Computed values

- TiRhCu (No. 15): DFT (r2SCAN) CIELAB lightness L* 79, a* 0.00, b* coordinate in CIELAB colour space -1, chroma (C*$_{ab}$) 1
- V$_{4}$W$_{2}$Al$_{3}$C$_{3}$ (No. 15): DFT (r2SCAN) CIELAB lightness L* 70, a* 6, b* coordinate in CIELAB colour space -7, chroma (C*$_{ab}$) 10